Simulation summary

formula; space group; system; theory; remark; result
Cd3ZnSe3Te; Cm; uniaxial strain ∥ [100]: -1.5%; DFT-PBEsol; -; lowest optical phonon frequency at Γ (imaginary shown as negative) 27.86 cm-1
PtSnSe4; C2/m; n-type conduction; HSE06+SOC; -; "maximum power factor divided by relaxation time at 300 K 22 ×10¹⁰ W/(m K² s); maximum power factor divided by relaxation time at 600 K 58 ×10¹⁰ W/(m K² s); maximum power factor divided by relaxation time at 900 K 79 ×10¹⁰ W/(m K² s)"
C2H3CuN4S; P2_1/c; -; r²SCAN+rVV10; -; "elastic stiffness constant C11 25.9 GPa; elastic stiffness constant C12 19.2 GPa; elastic stiffness constant C13 17.4 GPa; elastic stiffness constant C22 75.3 GPa; elastic stiffness constant C23 19.1 GPa; elastic stiffness constant C33 89.9 GPa"
Ga4SeS3Te2; Cm; -; DFT (r2SCAN); -; "mean interatomic distance between selenium and its 3 nearest neighbouring atoms 2.450 Å; mean interatomic distance between sulfur and its 3 nearest neighbouring atoms 2.333 Å"
Ba4BiP; P4/mmm; -; r²SCAN+rVV10; -; "abs(C_Q) for Bi 20.0 MHz; highest zero-field quadrupole resonance frequency of the Bi nuclei 3.33 MHz; V_zz at the P nucleus 0.18 ×10²¹ V/m²; η_Q(P) 0.00"
FeNiRuAl; F-43m; -; DFT (r2SCAN); -; "site-resolved magnetic moment (Fe) 3.22 μ_B; site-resolved magnetic moment (Ni) 0.71 μ_B; site-resolved magnetic moment (Ru) 0.78 μ_B"
Zn2SnGeN4; I-4; -; r²SCANh; -; "calculated minimum direct band gap 1.92 eV; calculated E_g (with SOC) 1.91 eV; density 6.39 g/cm³; decomposition energy (negative if stable) 17 meV/atom"
SrCa2MgNi; P4/mmm; -; DFT (r2SCAN); -; "shortest Mg–Ni distance 2.65 Å; shortest Ca–Ni distance 2.73 Å; shortest Sr–Ca distance 3.80 Å"
Ba4OCl6; P6_3mc; -; r²SCAN+rVV10; -; "rms atomic displacement of barium per Cartesian direction at 0 K 0.042 Å; rms atomic displacement of oxygen per Cartesian direction at 0 K 0.062 Å; rms atomic displacement of chlorine per Cartesian direction at 0 K 0.063 Å"
Ir2RhAl3; Cmmm; (001)-plane biaxial strain: -1%; PBEsol+DMFT; -; "largest long-lived d-shell local moment in the paramagnetic state 0.059 μ_B; maximum instantaneous local moment of a d shell 1.113 μ_B; effective mass enhancement 1.028"
CaTe3O8; C2/c; at 300 K; DFT (r2SCAN); -; "upper cut-off frequency enclosing 50% of the integrated spectral thermal conductivity κ(ω) for 100 nm grains 67 cm-1; upper cut-off frequency enclosing 90% of the integrated spectral thermal conductivity κ(ω) for 100 nm grains 245 cm-1"
MgMo2O7; P21/c; at 300 K; DFT (r2SCAN); -; median speed of heat-carrying phonons 2.0 km/s
V2MoRh; P4/mmm; -; DFT (r2SCAN); -; "Curie temperature 131 K; MFA critical temperature T_c 156 K; Θ_CW 156 K; bandwidth of the spin-wave dispersion 228 meV"
AgNpI6; C2/m; -; r²SCAN+rVV10; -; occupied I 5p band centre relative to E_F -1.79 eV
Bi2WO6; Pca21; Bi vacancy, site 4a at 0.02 0.08 0; hybrid DFT (HSE06); -; "(2+/1+) charge transition level above the VBM 0.81 eV; (2+/1+) charge transition level below the CBM 2.54 eV; (1+/3-) charge transition level above the VBM 1.36 eV; (1+/3-) charge transition level below the CBM 2.00 eV"
C10H8Cl2CuN2; C2/c; -; r²SCAN+rVV10; -; "site-resolved magnetic moment (N) 0.06 μ_B; site-resolved magnetic moment (Cu) 0.62 μ_B; site-resolved magnetic moment (Cl) 0.08 μ_B"
non-crystalline SbTe (atomic ratio Sb:Te = 60:40); -; -; r²SCAN+rVV10; "a learned potential made the glass; its conductivities tend to be high"; "glass-limit thermal conductivity at 300 K from Cahill's formula 0.25 W/mK; high-temperature limit of the Cahill-Pohl minimum thermal conductivity 0.25 W/mK; v_L 2.29 km/s; shear-wave velocity V_S 1.24 km/s"
La2(CN2)3; C2/m; -; DFT (r2SCAN); -; "m_e* (DOS) 2.0 m0; effective density of states in the conduction band at 300 K 6.9e+19 cm^-3; energy of the next conduction band above the lowest one 0.70 eV; valence-band hole effective mass 3.4 m0; m_dh* 9.7 m0; effective density of states for holes at T = 300 K 7.6e+20 cm^-3"
rhombohedral BaBiO3; R-3; Ba 3d core level, reference: barium, in space group 229; DFT (r2SCAN); -; "binding energy E_B (E_VBM = 0) 779.29 eV; XPS chemical shift -1.21 eV; core-level shift in the initial-state approximation -2.82 eV; screening contribution to the core-level shift 1.60 eV"
LaCu4Sb3; P4/mmm; -; DFT (r2SCAN); -; formation energy from the elements -0.29 eV atom⁻¹
Sc6NiGa5; Cmmm; (010) surface plane, 20.8 Å thin film; DFT (r2SCAN); -; surface energy σ 1.22 J m-2
SrCu4Sb2; R-3m; -; DFT (r2SCAN); -; "plasma frequency 3.50 eV; square root of the mean-square Fermi velocity 5.67 ×10⁵ m/s; electrical resistivity times electron MFP 24.2 ×10⁻¹⁶ Ω m²; plasma frequency along the direction where it is lowest 3.12 eV; plasma frequency along the direction where it is highest 3.67 eV; ρλ product along the best axis 21.9 ×10⁻¹⁶ Ω m²"
TbPO4; I41/amd; Tb vacancy; r²SCAN with HSE06 band edges; -; luminescence band width at 300 K for capture of an electron by the defect with charge -2 0.80 eV
tetragonal InGaAs2(100) [zincblende (110)]/cubic C(110) heterojunction; -; -; r²SCAN+rVV10 with HSE06 band edges; -; "VBO (InGaAs2 − C) 0.370 eV; CBO (InGaAs2 − C) -4.38 eV"
hexagonal LiO; -; (10-10)-plane biaxial strain: -4.5%; G0W0+BSE; -; "binding energy of the lowest zero-momentum exciton 2.543 eV; lowest bright exciton energy 6.423 eV; n(589 nm) with excitonic effects 1.623"
AlRu2O6; P4_2/mnm; double counting: following, bands: r2scan, kelvin: 600; r²SCAN+DMFT at 600 K; -; magnetic-ion character at the poorer band edge in DMFT, set to 0 if gapless or if a wide band determines the gap 0.00 %
V2Zn; Fmmm; -; DFT (r2SCAN); -; "shear modulus μ 74.0 GPa; Young's modulus of elasticity 193 GPa; Poisson ratio (ν) 0.30; density 6.92 g/cm³; modulus of hydrostatic compression 164 GPa; elastic anisotropy (universal index) 0.53"
Ni5Cu; P4/mmm; -; DFT (r2SCAN); -; "plasma frequency 6.64 eV; square root of the mean-square Fermi velocity 4.07 ×10⁵ m/s; electrical resistivity times electron MFP 6.11 ×10⁻¹⁶ Ω m²; plasma frequency along the direction where it is lowest 6.45 eV; plasma frequency along the direction where it is highest 6.74 eV; ρλ product along the best axis 5.67 ×10⁻¹⁶ Ω m²"
ZnMnS2; R3m; -; hybrid DFT (HSE06); -; calculated minimum direct band gap 3.16 eV
Mg3ZnTe4; P-43m; -; r²SCAN+rVV10; -; atomic volume 32.0 Å³/atom
Mn2Fe3Ga3; Pmmm; -; DFT (r2SCAN); -; "electronic DOS in a window of about ±0.2 eV centered on the Fermi energy 0.557 states/eV per atom; spin polarisation near the Fermi level -20.46 %; maximum site-projected spin moment 3.200 μ_B"
tetragonal MgSiAs2(101)/tetragonal CdSiAs2(101) heterojunction, fit 3; -; -; r²SCAN+rVV10 with HSE06 band edges; not checked against measurements; "VBO (MgSiAs2 − CdSiAs2) -0.39 eV; CBO (MgSiAs2 − CdSiAs2) -0.09 eV"